First-principles data

trigonal NbWTa (No. 156) was studied in PET-OMat-S (machine-learned potential), where its conventional cell volume equals 54.11 Å³ and its number of formula units Z equals 1.
Ca2SnPF3 (P-3m1) was studied in DFT-r2SCAN, where its unit cell volume equals 261.0 Å³, its number of atoms in the cell equals 14 and its volume per atom equals 18.64 Å³.
SrCuO2 (Cmmm) was studied in DFT-PBEsol, where its cell volume equals 208.8 Å³ and its number of formula units Z equals 4.
orthorhombic Ga₂ZnCu (No. 63) was studied in DFT-r2SCAN, where its unit cell volume (16 atoms) equals 244.8 Å³.